crystal	space group	functional	shear modulus [GPa]	modulus of elasticity in tension [GPa]
BiCu2O4	C2/c	r2SCAN+U	48.5	132